Calculations on AsLiN2 in No. 33 with r²SCAN yield a unit cell volume (16 atoms) of 173.4 Å³.
Calculations on Br4GeKRb in No. 107 with r²SCAN+rVV10 yield a unit cell volume (14 atoms) of 488.7 Å³.